First-principles data

Calculations on a film of hexagonal Re (0001) on monoclinic V₂O₅ (001) with r2SCAN+rVV10 yield a shortest distance across of 1.96 Å and an interface dipole of -2.02 eV.
Calculations on BiInF₆ [R-3] with r²SCAN yield a bulk modulus of 11 GPa.